Computed values

Within DFT-r2SCAN, CaSc₂Ag₃ in P4/mmm, No. 123 is found to have a G-modulus of 28.1 GPa, a Young modulus of 73.9 GPa, a lateral contraction ratio ν of 0.32, a density ρ of 5.85 g cm⁻³, a bulk modulus B of 67.3 GPa and an A^U of 0.13.
Within DFT-r2SCAN, Sc₃NbSn₂C₂ in P3m1, No. 156 is found to have a real part of the dielectric function at 633 nm of 2.0 and an imaginary part of the dielectric constant at a wavelength of 633 nm of 21.